Computed values

When Sr$_{2}$CuTe$_{2}$F$_{2}$ (#115) (at 300 kelvin) is calculated with DFT-r2SCAN (remark: metallic, and in good metals electrons carry most of the heat; the lattice part leaves out scattering by electrons, so may be too high), the intragranular κ$_{lat}$ along the a axis (grain size 100 nm) is 1.9 W m-1 K-1, the κ$_{L}$ along b in a single 100 nm grain is 1.9 W m-1 K-1 and the intragrain lattice thermal conductivity along c for a grain size of 100 nm is 1.3 W m-1 K-1. When the (100) facet of Ti-Pt-Al compound Ti$_{6}$Pt$_{7}$Al$_{16}$ (#225) (terminated by 4 Al, with Ti beneath and, on the other side, terminated by 4 Al, with Ti$_{4}$Pt$_{3}$ beneath) is calculated with DFT-r2SCAN, the averaged surface energy E$_{surf}$ is 1.98 J/m^2 and the average isotropic surface stress (positive = tensile) is 1.0 N/m.